Compound; Space group; Method; E_hull [meV atom⁻¹]; Cohesive energy of the solid [eV per atom]; Theoretical density [g/cc]; Heat of formation with spin-orbit effects included [eV per atom]
Ce1 Na1 Pb2 S4; P2/m; r2SCAN+rVV10; 29; 4.34; 5.80; -1.261